Simulation summary

Compound & Space group & Functional & Remark & Net moment per formula unit [μB] \\
\hline
Li2Mo3Ir15 intermetallic & R-3m, no. 166 & PBEsol & - & 0.00 \\
columbite calcium metaniobate & - & r2SCAN+rVV10 & - & 0.00 \\
tin tantalum oxide (SnTa4O11) & P2/c, no. 13 & r²SCAN & - & 0.00 \\
Al3H4F5 & C2/c, no. 15 & r²SCAN & - & 0.00 \\
barium germanide (Ba2Ge) & Fm-3m, no. 225 & PBE & - & 0.00 \\
MoIr3Co2 intermetallic & P-6m2, no. 187 & LDA & another spin order may be lower & 3.44 \\
rock-salt zirconium monosulfide & Fm-3m, no. 225 & r2SCAN+rVV10 & - & 0.00 \\
double perovskite strontium copper tellurate & - & r2SCAN+U & - & 0.00 \\